Simulation summary

KZn2ScTe4 [P-3m1] by DFT (r2SCAN) => static dielectric constant κ 12.4
Th<sub>2</sub>CH<sub>3</sub> [#164] by DFT (r2SCAN) => volume per atom 13.1 Å^3/atom